First-principles data

With r²SCAN, we obtain for Hf2CoPtGe2 (P3m1) a cell volume (Z = 1) of 99.16 Å³.

With PET-OMAD-S (machine-learned potential), we obtain for cubic Y2TlAg (#225) a cell volume (16 atoms) of 393.2 Å³.

Calculations on rhombohedral Pb7Se6Te (#160) with r²SCAN yield a cell volume (hexagonal axes) of 1644 Å³, a number of atoms in the cell of 42 and a volume per atom of 39.14 Å³.

With BEEF-vdW, we obtain for cubic BaSrHgSn (#216) a cell volume of 584.1 Å³, a number of formula units Z of 4 and a volume per atom of 36.51 Å³.